DFT results

With SevenNet-0 (machine-learned potential), we obtain for Hf3Ti3Mo2Ga4 (C2/m) a bulk elastic modulus of 136 GPa.